TcClF3 [Cmmm] was studied in r2SCAN+rVV10, where its mean Tc Bader volume equals 10.8 Å3, its mean Cl Bader volume equals 22.5 Å3 and its mean F Bader volume equals 15.3 Å3. Within r2SCAN+rVV10, Na2CrHf2Te6 [C2/m] is found to have a mean Na Bader volume of 9.9 Å3, a mean Cr Bader volume of 13.5 Å3, a mean Hf Bader volume of 15.0 Å3 and a mean Te Bader volume of 43.3 Å3. Within r²SCAN, Y3Ir4Ge13 [Pm-3n] is found to have a mean Y Bader volume of 14.7 Å3, a mean Ir Bader volume of 20.9 Å3 and a mean Ge Bader volume of 18.1 Å3. Cu3Ru4O12 [Im-3] was studied in r2SCAN+U, where its mean Cu Bader volume equals 8.9 Å3, its mean Ru Bader volume equals 10.3 Å3 and its mean O Bader volume equals 10.8 Å3. Y2RhZn6 [P-3m1] was studied in r²SCAN, where its mean Y Bader volume equals 15.9 Å3, its mean Rh Bader volume equals 22.7 Å3 and its mean Zn Bader volume equals 17.0 Å3. Cs2Zn4V4O15 [C2/c] was studied in r²SCAN, where its mean Cs Bader volume equals 37.8 Å3, its mean Zn Bader volume equals 11.1 Å3, its mean V Bader volume equals 7.7 Å3 and its mean O Bader volume equals 18.2 Å3. TiNbGe2Sb2 [P4mm] was studied in r²SCAN, where its mean Ti Bader volume equals 10.9 Å3, its mean Nb Bader volume equals 15.3 Å3, its mean Ge Bader volume equals 18.5 Å3 and its mean Sb Bader volume equals 25.3 Å3. Within r²SCAN, Sr2Pt3Zn4Sn [P-4m2] is found to have a mean Sr Bader volume of 18.2 Å3, a mean Pt Bader volume of 27.1 Å3, a mean Zn Bader volume of 15.3 Å3 and a mean Sn Bader volume of 23.6 Å3. Within r²SCAN, Sc2MgRh4Zn [R-3m] is found to have a mean Sc Bader volume of 9.6 Å3, a mean Mg Bader volume of 5.2 Å3, a mean Rh Bader volume of 21.2 Å3 and a mean Zn Bader volume of 12.2 Å3. Within r²SCAN, MgInGaO4 [R3m] is found to have a mean Mg Bader volume of 4.9 Å3, a mean In Bader volume of 11.8 Å3, a mean Ga Bader volume of 8.0 Å3 and a mean O Bader volume of 14.1 Å3. Within r²SCAN, Ba3(BO3)(PO4) [P6_3mc] is found to have a mean Ba Bader volume of 24.0 Å3, a mean B Bader volume of 1.8 Å3, a mean P Bader volume of 2.8 Å3 and a mean O Bader volume of 16.3 Å3. Fe4NiPt4 [I4/mmm] was studied in r²SCAN, where its mean Fe Bader volume equals 10.9 Å3, its mean Ni Bader volume equals 10.3 Å3 and its mean Pt Bader volume equals 17.2 Å3.